crystal & symmetry & method & result \\
\hline
MgLaYAl & P-43m, no. 215 & PBEsol & conventional cell volume (16 atoms) 420.0 Å³ \\
Ta$_5$Mo$_3$ & P4/mmm, no. 123 & HSE06 & unit cell volume 135.2 Å³; number of atoms in the cell 8 \\